Computed values

V3O3(PO4)2 (P21/c) / r2SCAN+U / first-neighbor distance r(P–O): 1.51 angstrom / first-neighbor distance r(V–O): 1.73 angstrom
Sr2BiS4 (Pbam, no. 55) / r2SCAN+rVV10 / first-neighbor distance r(Bi–S): 2.67 angstrom / first-neighbor distance r(Sr–S): 2.96 angstrom
C6H6BrCuNO4 (P2_1/c, no. 14) / r2SCAN+rVV10 / first-neighbor distance r(H–O): 0.98 angstrom / first-neighbor distance r(H–C): 1.08 angstrom / first-neighbor distance r(C–O): 1.24 angstrom / first-neighbor distance r(N–O): 1.32 angstrom / first-neighbor distance r(N–C): 1.35 angstrom / first-neighbor distance r(Cu–O): 1.93 angstrom
Ba3Sc2Ge4O14 (C2) / DFT (r2SCAN) / first-neighbor distance r(Ge–O): 1.71 angstrom / first-neighbor distance r(Sc–O): 1.99 angstrom / first-neighbor distance r(Ba–O): 2.50 angstrom